First-principles data

Compound, Method, Remark, Result
R-3m CdCN2(11-20) on Pmn21 Cu2ZnSiS4(010), r2SCAN+rVV10, -, interfacial work of separation 0.52 J m⁻²; shortest nearest-neighbor distance across the interface 2.03 Å; interface dipole potential -0.80 eV
aluminum (111) in contact with spinel-structured zinc aluminate (001), r2SCAN+rVV10, this method failed its lab check, interfacial work of separation 1.01 J m⁻²; work of adhesion (lesser of the work of separation and twice the metal surface energy) 1.01 J m⁻²; Young's contact angle 91 degrees
rhombohedral Ge4As2Te7 (0001) on a rhombohedral bismuth selenide (0001) substrate, r2SCAN+rVV10, -, interfacial work of separation 0.327 J m⁻²; shortest nearest-neighbor distance across the interface 3.74 Å; interface dipole potential -0.203 eV
rhombohedral PdCoO2 (01-12) on an orthorhombic strontium bismuth tantalate (110) substrate, r2SCAN+rVV10, this method failed a lab check: work of separation, interfacial work of separation 1.06 J m⁻²
P6/mmm TaB2(0001) on Fddd RuGa2(001), r2SCAN+rVV10, this method failed a lab check: work of separation, interfacial work of separation 4.64 J m⁻²
"titanium dioxide (101) (P42/mnm) on an orthorhombic tin monosulfide (100) substrate, lattice match 2", r2SCAN+rVV10, -, interfacial work of separation 0.356 J m⁻²; shortest nearest-neighbor distance across the interface 2.75 Å; interface dipole potential 0.115 eV
zinc (0001) in contact with hafnium oxide (001) (tetragonal zirconia type), r2SCAN+rVV10, this method failed a lab check: a work of adhesion's change between two substrates, interfacial work of separation 0.460 J m⁻²; work of adhesion (lesser of the work of separation and twice the metal surface energy) 0.457 J m⁻²; Young's contact angle 102 degrees
CrB-type tantalum monoboride (111) on a rhombohedral lanthanum aluminate (10-14) substrate, r2SCAN+rVV10, this method failed a lab check: work of separation, interfacial work of separation 2.33 J m⁻²
2L-Ti2SbTe2, r2SCAN+rVV10, this method failed a lab check: work of separation, work of adhesion 0.388 J m⁻²
α-Pt2Si (101) on a tantalum nitride (10-10) (P-6m2) substrate, r2SCAN+rVV10, -, interfacial work of separation 1.40 J m⁻²; shortest nearest-neighbor distance across the interface 2.21 Å; work function of the film minus that of the substrate -0.38 eV
nickel (111) in contact with zircon-structured hafnium silicate (100), r2SCAN+rVV10, this method failed a lab check: a work of adhesion's change between two substrates, interfacial work of separation 1.07 J m⁻²; work of adhesion (lesser of the work of separation and twice the metal surface energy) 1.07 J m⁻²; Young's contact angle 125 degrees
tetragonal copper dialuminide (211) on a chalcopyrite zinc tin antimonide (110) substrate, r2SCAN+rVV10, this method failed a lab check: work of separation, interfacial work of separation 1.26 J m⁻²